Q: What does r2SCAN meta-GGA give for NiZrGeAs [P4/nmm, no. 129]?
A: The volume is 16.1 Å³ per atom.